Crystal & Symmetry & Theory & Remark & Result & measured \\
\hline
BaGd$_{2}$Te$_{4}$ & Pnma & r²SCAN+rVV10 & - & hull distance 0.0 meV atom⁻¹; cohesive energy E$_{c}$ 4.79 eV atom⁻¹; theoretical density 6.35 g/cm³; ΔH$_{f}$ (incl. SOC) -1.810 eV atom⁻¹ & - \\
InCrF$_{6}$ & R$\bar{3}$ & r²SCAN+U & - & hull distance 0.0 meV atom⁻¹; theoretical density 4.46 g/cm³ & - \\
KNaMnO$_{2}$ & Cccm & r²SCAN+U & - & hull distance 0.0 meV atom⁻¹; theoretical density 3.20 g/cm³ & - \\
Ca$_{2}$NiF$_{6}$ & P4$_{2}$/mnm & r²SCAN+U & - & hull distance 71 meV atom⁻¹; theoretical density 3.30 g/cm³ & - \\
Na$_{4}$Ni$_{7}$(PO$_{4}$)$_{6}$ & Cm & r²SCAN+U & - & hull distance 2 meV atom⁻¹; theoretical density 3.85 g/cm³ & - \\
NaScCl4 & Pbcn & r²SCAN+rVV10 & - & hull distance 1 meV atom⁻¹; cohesive energy E$_{c}$ 4.16 eV atom⁻¹; theoretical density 2.35 g/cm³ & - \\
Fr$_{2}$TlYCl$_{6}$ & Fm$\bar{3}$m & r²SCAN+rVV10 & - & hull distance 19 meV atom⁻¹; theoretical density 4.43 g/cm³; ΔH$_{f}$ (incl. SOC) -2.264 eV atom⁻¹ & - \\
Tl$_{3}$Bi$_{3}$TiSe$_{8}$ & R$\bar{3}$m & r²SCAN+rVV10 & - & hull distance 40 meV atom⁻¹; cohesive energy E$_{c}$ 3.37 eV atom⁻¹; theoretical density 7.13 g/cm³; ΔH$_{f}$ (incl. SOC) -0.541 eV atom⁻¹ & - \\
RbCu2ICl2 & P21/m & r²SCAN+rVV10 & - & hull distance 0.0 meV atom⁻¹; cohesive energy E$_{c}$ 3.25 eV atom⁻¹; theoretical density 4.42 g/cm³; ΔH$_{f}$ (incl. SOC) -1.049 eV atom⁻¹ & - \\
Ce$_{2}$Pa$_{2}$O$_{7}$ & Fd$\bar{3}$m & DFT-r2SCAN & - & hull distance 3 meV atom⁻¹; cohesive energy E$_{c}$ 7.48 eV atom⁻¹; theoretical density 8.45 g/cm³; ΔH$_{f}$ (incl. SOC) -3.807 eV atom⁻¹ & - \\
C3H8ClNO4 & P21/c & r²SCAN+rVV10 & - & hull distance 662 meV atom⁻¹; cohesive energy E$_{c}$ 3.70 eV atom⁻¹; theoretical density 1.75 g/cm³ & - \\
Ba$_{7}$Nb(BO$_{3}$)$_{6}$ & R$\bar{3}$ & DFT-r2SCAN & - & hull distance 9 meV atom⁻¹; cohesive energy E$_{c}$ 6.40 eV atom⁻¹; theoretical density 4.89 g/cm³ & - \\
Ba$_{2}$AlUS$_{6}$ & Fm$\bar{3}$m & DFT-r2SCAN & - & hull distance 31 meV atom⁻¹; cohesive energy E$_{c}$ 4.99 eV atom⁻¹; theoretical density 4.96 g/cm³; ΔH$_{f}$ (incl. SOC) -1.909 eV atom⁻¹ & - \\
AgHgBr$_{3}$ & Cmc2$_{1}$ & r²SCAN+rVV10 & - & hull distance 31 meV atom⁻¹; cohesive energy E$_{c}$ 2.14 eV atom⁻¹; theoretical density 6.25 g/cm³; ΔH$_{f}$ (incl. SOC) -0.465 eV atom⁻¹ & - \\
Li$_{4}$NI & Pbcm & DFT-r2SCAN & - & hull distance 28 meV atom⁻¹; cohesive energy E$_{c}$ 2.81 eV atom⁻¹; theoretical density 2.59 g/cm³; ΔH$_{f}$ (incl. SOC) -0.749 eV atom⁻¹ & - \\
Ba$_{2}$OS & Cmc2$_{1}$ & r²SCAN+rVV10 & - & hull distance 129 meV atom⁻¹; cohesive energy E$_{c}$ 5.11 eV atom⁻¹; theoretical density 4.51 g/cm³ & - \\
C$_{7}$H$_{6}$N$_{2}$ & P2$_{1}$ & r²SCAN+rVV10 & - & hull distance 216 meV atom⁻¹; cohesive energy E$_{c}$ 5.15 eV atom⁻¹; theoretical density 1.43 g/cm³ & - \\
CsYVS$_{4}$ & P2$_{1}$/m & r²SCAN+rVV10 & - & hull distance 65 meV atom⁻¹; cohesive energy E$_{c}$ 4.85 eV atom⁻¹; theoretical density 3.47 g/cm³ & - \\
Na$_{3}$Cu$_{2}$IrO$_{6}$ & C2/m & r²SCAN+U & - & hull distance 29 meV atom⁻¹; theoretical density 6.16 g/cm³; ΔH$_{f}$ (incl. SOC) -1.278 eV atom⁻¹ & - \\
NaMgAlCl$_{6}$ & P$\bar{3}$1c & DFT-r2SCAN & - & hull distance 25 meV atom⁻¹; cohesive energy E$_{c}$ 3.56 eV atom⁻¹; theoretical density 2.32 g/cm³ & - \\
alpha-vanadium(IV) oxide sulfate & P4/n & r²SCAN+U+rVV10 & - & hull distance 11 meV atom⁻¹; theoretical density 3.52 g/cm³ & density = 3.36 g/cm³ (α, powder, X-ray density) \\
K$_{2}$AgNbTe$_{4}$ & Fddd & r²SCAN+rVV10 & - & hull distance 7 meV atom⁻¹; cohesive energy E$_{c}$ 3.46 eV atom⁻¹; theoretical density 4.60 g/cm³; ΔH$_{f}$ (incl. SOC) -0.731 eV atom⁻¹ & - \\
Pm$_{2}$MgTiO$_{6}$ & P2$_{1}$/c & DFT-r2SCAN & 4f levels left out & hull distance 0.0 meV atom⁻¹; theoretical density 6.45 g/cm³ & - \\
Na5USe5 & C2/m & r²SCAN+rVV10 & - & hull distance 30 meV atom⁻¹; cohesive energy E$_{c}$ 3.64 eV atom⁻¹; theoretical density 4.14 g/cm³; ΔH$_{f}$ (incl. SOC) -1.356 eV atom⁻¹ & - \\